Compound, Space group, Case, Method, Remark, Result
PdCuAg₄, "C2/m, #12", -, r2SCAN, -, interband part of Im ε(ω) at a photon energy of 3 eV 7.0; interband part of Im ε(ω) at a photon energy of 5 eV 4.0
K2MgZn3F12, R-3m, -, r2SCAN, -, EFG asymmetry (Zn) 0.56; modulus of the zinc nuclear quadrupole coupling e²Qq/h 2.93 MHz; maximum zinc nuclear quadrupole resonance (NQR) frequency 0.834 MHz
Ba₄PtTi₂O₁₀, "Cmce, #64", interstitial hydrogen, r²SCAN with HSE06 band edges, -, emission linewidth at 300 K for hole capture by the 0 charge state 0.72 eV
ordered TiGe₁.₅Si₀.₅, "Pmma, #51", -, r2SCAN, -, relative increase in electrical resistivity with temperature at 300 K 0.40 % per K; ρ(77 K) 2.2 micro-ohm cm; 8 nm wire resistivity at 300 K along the best of three axes 36 micro-ohm cm; current-weighted carrier mean free path ℓ (300 K) 12 nm; Drude relaxation time at 300 K 24 fs; electronic thermal conductivity LσT at 300 K (Wiedemann–Franz) 31 W m-1 K-1
In0.0625Ga0.9375Sb/InAs0.875Sb0.125 on In0.0625Ga0.9375Sb(001), -, -, HSE06 + SOC, -, conduction band offset of the second layer with respect to the first layer -0.785 eV; valence band offset of the first layer with respect to the second layer 0.437 eV; calculated band gap Eg of the first layer 0.478 eV; calculated band gap Eg of the second layer 0.131 eV
BaLaPd₄Sn₂ (10-11) surface, "P-6m2, #187", "Pd-terminated, with La beneath", r2SCAN, -, work function Φ 3.19 eV
"Si₁₋ₓGeₓ (x = 0.25)–Si₁₋ₓGeₓ (x = 0.84375) heterointerface, (001) orientation, at the in-plane lattice constant of Si₀.₇₅Ge₀.₂₅", -, -, HSE06 + SOC, -, conduction band offset of the second layer with respect to the first layer 0.270 eV; valence band offset of the first layer with respect to the second layer -0.617 eV; calculated band gap Eg of the first layer 1.020 eV; calculated band gap Eg of the second layer 0.673 eV
CsNa₅Se₃, "Cmcm, #63", -, r²SCAN+rVV10, -, conduction-band effective mass 0.26 m₀
Ca₃In₄Sn, "Cmcm, #63", -, r2SCAN, -, electronic density of states at the Fermi level N(EF) 0.36 per eV per atom
BaLaAg2O4, P4/mmm, (103) surface, r2SCAN, -, γ_surf 0.65 J/m^2
RbOsOBr₄, "C2/m, #12", -, r²SCAN+D3(BJ), -, ⟨d⟩ from the Rb site to its 8 NNs 3.432 angstrom
Cu₂Au₆Al, "Fmmm, #69", "neutral gold vacancy, Wyckoff site 8h, x = 0, y = 0.35, z = 0, gold-rich growth", r2SCAN, -, energy of formation with atoms fixed at their unrelaxed positions 0.74 eV; change in total magnetic moment 0.0 μ_B
Mg₃PtO₂(BO₃)₂, "C2/m, #12", at a temperature of 600 K, r2SCAN, -, third-order anharmonic force in classically sampled thermal configurations as a percent of the harmonic force 18; percent 4-phonon contribution to τ⁻¹ of heat-carrying phonons 10; Wigner coherence term as a percentage of total κL 5
amorphous La2O3, -, "In on La's site, mean over sites", HSE06, this method failed its lab check; a learned potential made the glass, effective U for charge state -1 -0.71 eV
ordered Mg₀.₅Cd₀.₅Se, "P3m1, #156", at a temperature of 300 K, r²SCAN+rVV10, -, median mean free path of heat carriers 60 nm; median group velocity vg of the heat carriers 1.7 km s⁻¹; median heat-carrier lifetime 34 ps
SnSb₆Te₁₀, "R-3m, #166", -, HSE06, -, calculated smallest valence-to-conduction band separation at the same k-point 0.40 eV; calculated Eg^SOC 0.00 eV